First-principles data

DFT (r2SCAN) predicts that PrVGe$_3$ (P6$_3$/mmc) has an E above hull of 0.0 meV per atom, a total DOS at the Fermi energy of 0.14 per eV per atom, a bare electronic specific heat coefficient γ of 1.65 mJ/(mol K²), a density of 7.00 g cm⁻³ and a total magnetic moment without the 4f contribution of 0.00 μB per formula unit.
DFT (r2SCAN) predicts that Mg2RhAg (P4/mmm) has an E above hull of 0.0 meV per atom, an atomisation energy per atom of 3.32 eV atom⁻¹, a total DOS at the Fermi energy of 0.30 per eV per atom, a bare electronic specific heat coefficient γ of 2.88 mJ/(mol K²) and a density of 6.61 g cm⁻³.
PBEsol+DMFT predicts that Co$_5$Al$_4$Ge (P4/mmm) (+1% uniaxial strain along [001]) has an electronic specific heat coefficient C$_{el}$/T of 28.12 mJ/(mol K²).
DFT (r2SCAN) gives Ba$_3$Ag$_8$In$_3$ (C2/m) an E above hull of 35 meV per atom, an atomisation energy per atom of 2.87 eV atom⁻¹, a total DOS at the Fermi energy of 0.52 per eV per atom, a bare electronic specific heat coefficient γ of 17.1 mJ/(mol K²) and a density of 7.41 g cm⁻³.
DFT (r2SCAN) predicts that Ta$_2$WFe (P4/mmm) has an E above hull of 54 meV per atom, an atomisation energy per atom of 7.18 eV atom⁻¹, a total DOS at the Fermi energy of 0.63 per eV per atom, a bare electronic specific heat coefficient γ of 5.92 mJ/(mol K²), a density of 15.88 g cm⁻³ and a formation enthalpy with spin-orbit coupling of -0.050 eV atom⁻¹.
DFT (r2SCAN) predicts that Sr2Co2As2N (C2/m) has an E above hull of 0.0 meV per atom, an atomisation energy per atom of 4.12 eV atom⁻¹, a total DOS at the Fermi energy of 0.39 per eV per atom, a bare electronic specific heat coefficient γ of 6.51 mJ/(mol K²) and a density of 5.73 g cm⁻³.
DFT (r2SCAN) gives Cu$_3$VTe$_2$Se$_2$ (Cmm2) a C$_v$(50 K) of 66.4 J/(mol K), a C$_v$(100 K) of 131.2 J/(mol K), a C$_v$(200 K) of 176.0 J/(mol K), a C$_v$(298 K) of 188.0 J/(mol K), a C$_v$(600 K) of 196.8 J/(mol K) and a C$_v$(1000 K) of 198.4 J/(mol K).
PBEsol+DMFT gives Ti$_6$Nb$_3$FeCo$_2$ (Cmmm) an electronic specific heat coefficient C$_{el}$/T of 42.90 mJ/(mol K²).
DFT (r2SCAN) predicts that Y$_2$AuZn$_3$ (Fmmm) has an E above hull of 13 meV per atom, an atomisation energy per atom of 3.27 eV atom⁻¹, a total DOS at the Fermi energy of 0.59 per eV per atom, a bare electronic specific heat coefficient γ of 8.34 mJ/(mol K²), a density of 7.81 g cm⁻³ and a formation enthalpy with spin-orbit coupling of -0.603 eV atom⁻¹.
DFT (r2SCAN) gives Ni$_4$Pt$_3$Zn (C2) an E above hull of 90 meV per atom, an atomisation energy per atom of 4.79 eV atom⁻¹, a total DOS at the Fermi energy of 0.99 per eV per atom, a bare electronic specific heat coefficient γ of 18.64 mJ/(mol K²), a density of 14.31 g cm⁻³ and a formation enthalpy with spin-orbit coupling of -0.139 eV atom⁻¹.
r2SCAN+rVV10 predicts that PdTi$_2$S$_6$ (P$\bar{1}$) has a 50 K vibrational entropy of 19.8 J/(mol K), a 100 K vibrational entropy of 63.9 J/(mol K), a 200 K vibrational entropy of 157.5 J/(mol K), a 298 K vibrational entropy of 231.3 J/(mol K), a 600 K vibrational entropy of 377.1 J/(mol K) and a 1000 K vibrational entropy of 489.6 J/(mol K).
PBEsol+DMFT gives Co$_2$Ga$_3$ (P$\bar{3}$m1) an electronic specific heat coefficient C$_{el}$/T of 16.220 mJ/(mol K²).
r2SCAN+rVV10 gives Sr2PdAu3Bi4 (P-4m2) an E above hull of 80 meV per atom, an atomisation energy per atom of 3.49 eV atom⁻¹, a total DOS at the Fermi energy of 0.30 per eV per atom, a bare electronic specific heat coefficient γ of 7.2 mJ/(mol K²), a density of 10.47 g cm⁻³ and a formation enthalpy with spin-orbit coupling of -0.461 eV atom⁻¹.
a learned potential, quasi-harmonic to first order, at constant pressure, without any electrons' part, on a structure that the potential relaxed and DFT didn't gives Cu$_4$Hg$_2$Sn (Cmcm) a heat capacity at constant pressure at 300 K by a learned potential of 174.3 J/(mol K).
DFT (r2SCAN) gives Sc$_4$FePd$_3$ (P4/mmm) an E above hull of 54 meV per atom, an atomisation energy per atom of 4.80 eV atom⁻¹, a total DOS at the Fermi energy of 0.70 per eV per atom, a bare electronic specific heat coefficient γ of 13.28 mJ/(mol K²) and a density of 6.59 g cm⁻³.
DFT (r2SCAN) gives V12Au3Si (Pmmm) an E above hull of 12 meV per atom, an atomisation energy per atom of 4.64 eV atom⁻¹, a total DOS at the Fermi energy of 1.03 per eV per atom, a bare electronic specific heat coefficient γ of 38.9 mJ/(mol K²), a density of 9.08 g cm⁻³ and a formation enthalpy with spin-orbit coupling of -0.235 eV atom⁻¹.
DFT (r2SCAN) gives In$_3$Ga (Pmmn) an atomisation energy per atom of 2.47 eV atom⁻¹, a total DOS at the Fermi energy of 0.40 per eV per atom, a bare electronic specific heat coefficient γ of 3.80 mJ/(mol K²) and a density of 6.90 g cm⁻³.
DFT (r2SCAN) gives W$_{74}$B$_{26}$ metallic glass (at.%) (remark: a learned potential made the glass) a D(E$_F$) of 0.48 per eV per atom and a band-structure Sommerfeld coefficient γ$_{band}$ of 1.3 ×10⁻⁴ k_B/K per atom.
PBEsol+DMFT predicts that Sc$_3$Co (P6$_3$/mmc) (on the lattice of Sc3Sn) has an electronic specific heat coefficient C$_{el}$/T of 23.408 mJ/(mol K²).
DFT (r2SCAN) gives L10 TiGa an E above hull of 0.0 meV per atom, an atomisation energy per atom of 4.29 eV atom⁻¹, a total DOS at the Fermi energy of 0.61 per eV per atom, a bare electronic specific heat coefficient γ of 2.88 mJ/(mol K²) and a density of 6.33 g cm⁻³.
DFT (r2SCAN) predicts that CaInGa (C2/m) has an E above hull of 58 meV per atom, an atomisation energy per atom of 2.98 eV atom⁻¹, a total DOS at the Fermi energy of 0.37 per eV per atom, a bare electronic specific heat coefficient γ of 2.61 mJ/(mol K²) and a density of 5.16 g cm⁻³.
DFT (r2SCAN) gives SrPtAl$_3$ (I4mm) an E above hull of 65 meV per atom, an atomisation energy per atom of 4.38 eV atom⁻¹, a total DOS at the Fermi energy of 0.40 per eV per atom, a bare electronic specific heat coefficient γ of 4.70 mJ/(mol K²), a density of 5.82 g cm⁻³ and a formation enthalpy with spin-orbit coupling of -0.719 eV atom⁻¹.
PBEsol+DMFT gives MgFe6As4 (P-6m2) an electronic specific heat coefficient C$_{el}$/T of 50.25 mJ/(mol K²).
r2SCAN+U gives NaCoPO$_4$ (P2$_1$/c) a 50 K vibrational entropy of 12.6 J/(mol K), a 100 K vibrational entropy of 40.6 J/(mol K), a 200 K vibrational entropy of 94.5 J/(mol K), a 298 K vibrational entropy of 138.6 J/(mol K), a 600 K vibrational entropy of 235.9 J/(mol K) and a 1000 K vibrational entropy of 317.8 J/(mol K).
DFT (r2SCAN) predicts that Cu$_5$AgZn$_2$ (Amm2) has an E above hull of 54 meV per atom, an atomisation energy per atom of 3.18 eV atom⁻¹, a total DOS at the Fermi energy of 0.25 per eV per atom, a bare electronic specific heat coefficient γ of 4.64 mJ/(mol K²) and a density of 9.10 g cm⁻³.
DFT (r2SCAN) gives Cu2Ag5Au5 (C2/m) an E above hull of 51 meV per atom, an atomisation energy per atom of 3.29 eV atom⁻¹, a total DOS at the Fermi energy of 0.24 per eV per atom, a bare electronic specific heat coefficient γ of 6.8 mJ/(mol K²), a density of 13.86 g cm⁻³ and a formation enthalpy with spin-orbit coupling of -0.019 eV atom⁻¹.
r2SCAN+U gives Cs$_2$Cu$_2$IrO$_6$ (R$\bar{3}$m) an E above hull of 110 meV per atom, a total DOS at the Fermi energy of 0.34 per eV per atom, a bare electronic specific heat coefficient γ of 8.9 mJ/(mol K²), a density of 6.23 g cm⁻³ and a formation enthalpy with spin-orbit coupling of -1.056 eV atom⁻¹.
DFT (r2SCAN) predicts that YScO$_3$ (Ibca) has a V(300 K) of 13.53 A^3/atom, a mass density at 300 K of 4.46 g cm⁻³, a static bulk modulus B$_0$ of 162 GPa, a 0 K bulk modulus of 158 GPa, a 300 K bulk modulus of 155 GPa and a heat capacity C$_p$ at 300 K of 99.5 J/(mol K). Measurements on YScO3 (perovskite, Pnma) find a density of 4.931 g/cm³ (from unit-cell volume).
PBEsol+DMFT predicts that a (11$\bar{2}$0)-oriented surface of Rh$_3$Co$_4$ (R$\bar{3}$m) (5.2 Å film) has an electronic specific heat coefficient C$_{el}$/T of 179.76 mJ/(mol K²).
DFT (r2SCAN) predicts that Zr$_2$AuAl (P4/mmm) has an E above hull of 54 meV per atom, an atomisation energy per atom of 5.13 eV atom⁻¹, a total DOS at the Fermi energy of 0.82 per eV per atom, a bare electronic specific heat coefficient γ of 7.76 mJ/(mol K²), a density of 8.75 g cm⁻³ and a formation enthalpy with spin-orbit coupling of -0.548 eV atom⁻¹.
DFT (r2SCAN) predicts that ZrTi2O (Cmmm) has an E above hull of 0.0 meV per atom, an atomisation energy per atom of 6.03 eV atom⁻¹, a total DOS at the Fermi energy of 0.57 per eV per atom, a bare electronic specific heat coefficient γ of 5.40 mJ/(mol K²) and a density of 5.69 g cm⁻³.
PBEsol+DMFT gives VAg$_2$ (C2/m) an electronic specific heat coefficient C$_{el}$/T of 14.697 mJ/(mol K²).